Within r²SCAN, Sc3AuC (space group Imma) is found to have a mean interband ε″ (800–2500 nm) of 19. the Ti-W compound TiW (space group P4/nmm) was studied in r²SCAN, where its mean interband ε″ (800–2500 nm) equals 35. the scandium titanium silicide ScTiSi2 (space group Amm2) was studied in r²SCAN, where its mean interband ε″ (800–2500 nm) equals 27. the calcium gold zinc germanide Ca2AuZn3Ge4 (space group P-4m2) was studied in r²SCAN, where its mean interband ε″ (800–2500 nm) equals 29. the Ca-Au-In-Al compound Ca2Au2InAl3 (space group Cm) was studied in r²SCAN, where its mean interband ε″ (800–2500 nm) equals 23. the strontium platinum zinc germanide Sr2PtZn4Ge3 (space group P-4m2) was studied in r²SCAN, where its mean interband ε″ (800–2500 nm) equals 22. the hafnium ruthenium phosphide Hf3Ru4P4 (space group Immm) was studied in r²SCAN, where its mean interband ε″ (800–2500 nm) equals 27. the nickel indium arsenide Ni6InAs (space group P4/mmm) was studied in r²SCAN, where its mean interband ε″ (800–2500 nm) equals 64. the barium rhodium platinum germanide Ba2RhPtGe (space group P4/nmm) was studied in r²SCAN, where its mean interband ε″ (800–2500 nm) equals 18. Within r²SCAN, the tantalum vanadium carbide TaV5C3 (space group C2/m) is found to have a mean interband ε″ (800–2500 nm) of 36. the La-Ni-Al compound La2Ni7Al12 (space group P-6) was studied in r²SCAN, where its mean interband ε″ (800–2500 nm) equals 38. Sr3Ni2Cu2As4 (space group P-3m1) was studied in r²SCAN, where its mean interband ε″ (800–2500 nm) equals 11. La5GeBi4 (space group I4/m) was studied in r2SCAN+rVV10, where its mean interband ε″ (800–2500 nm) equals 12. Within r²SCAN, the yttrium copper gallium germanide Y3CuGa3Ge2 (space group P-62m) is found to have a mean interband ε″ (800–2500 nm) of 32. Within r²SCAN, Al2GaPtSc3Ge2 (space group Amm2) is found to have a mean interband ε″ (800–2500 nm) of 19. Within r²SCAN, the Ta-Nb-Rh compound TaNb2Rh5 (space group Pbam) is found to have a mean interband ε″ (800–2500 nm) of 50. ScBC (space group P63/mmc) was studied in r²SCAN, where its mean interband ε″ (800–2500 nm) equals 30. Within r²SCAN, the Hf-Pd-Zn compound Hf3PdZn2 (space group P4mm) is found to have a mean interband ε″ (800–2500 nm) of 30. Zr3AuC2 (space group P63/mmc) was studied in r²SCAN, where its mean interband ε″ (800–2500 nm) equals 29. Within r²SCAN, Zr5In3S (space group P63/mcm) is found to have a mean interband ε″ (800–2500 nm) of 30. Within r²SCAN, the Y-Rh-Ir compound Y5Rh2Ir (space group Pbam) is found to have a mean interband ε″ (800–2500 nm) of 38. Within r²SCAN, the hafnium nitride Hf3N2 (space group P-3m1) is found to have a mean interband ε″ (800–2500 nm) of 29. Within r²SCAN, the Sr-Ca-Ag-Sn compound SrCaAgSn (space group F-43m) is found to have a mean interband ε″ (800–2500 nm) of 17. the calcium rhodium arsenide Ca2RhAs2 (space group C2/m) was studied in r²SCAN, where its mean interband ε″ (800–2500 nm) equals 21. the rhodium boride Rh5B4 (space group P63/mmc) was studied in r²SCAN, where its mean interband ε″ (800–2500 nm) equals 20. Within r²SCAN, the cobalt bismuth antimonide CoBiSb (space group Pmn21) is found to have a mean interband ε″ (800–2500 nm) of 20. Ta2Fe3Ge (space group P63/mmc) was studied in r²SCAN, where its mean interband ε″ (800–2500 nm) equals 49. the scandium iridium palladium silicide Sc2IrPd3Si4 (space group P-4m2) was studied in r²SCAN, where its mean interband ε″ (800–2500 nm) equals 21. the Ba-Ga-Al compound Ba2Ga3Al (space group Cm) was studied in r²SCAN, where its mean interband ε″ (800–2500 nm) equals 25. Within r²SCAN, ScAgAs2 (space group P4/nmm) is found to have a mean interband ε″ (800–2500 nm) of 20. Within r²SCAN, the thorium ruthenium silicide ThRu2Si2 (space group I4/mmm) is found to have a mean interband ε″ (800–2500 nm) of 16. the Hf-Pd-Ga compound Hf3Pd12Ga (space group P4/mmm) was studied in r²SCAN, where its mean interband ε″ (800–2500 nm) equals 18.